Simulation summary

| Crystal | Symmetry | Theory | Unit cell volume (6 atoms) [Å³] |
|---|---|---|---|
| VRh | #10 | HSE06 | 79.28 |